Simulation summary

| crystal | symmetry | theory | remark | total spin moment [μB per formula unit] |
|---|---|---|---|---|
| VSb3(PO4)6 | P1, no. 1 | r²SCAN+U | - | 2.00 |
| NaSnP | P63mc | rev-vdW-DF2 | - | 0.00 |
| Nb2V2GaC3 | P63/mmc, no. 194 | PBE | - | 0.00 |
| ScInAl2O6 | P21/m, no. 11 | r2SCAN | - | 0.00 |
| tetragonal BaCoS2 | P4/nmm | r2SCAN | - | 0.00 |
| Ni2MnFe | P4/mmm, no. 123 | LDA | - | 7.23 |
| Ca2Pd6As3 | P-62m, no. 189 | r2SCAN | - | 0.00 |
| molybdenum disulfide | P63/mmc, no. 194 | HSE06+D3 | - | 0.00 |
| Y2BiSe4 | Imma, no. 74 | r2SCAN | - | 0.00 |
| K2NiPdF6 | P4/nbm, no. 125 | r²SCAN+U | - | 0.00 |
| Co6Zn3Sn2Pb | Immm, no. 71 | vdW-DF | another spin order may be lower | 1.67 |
| CrGaO3 | R32 | PBE+U | - | 0.00 |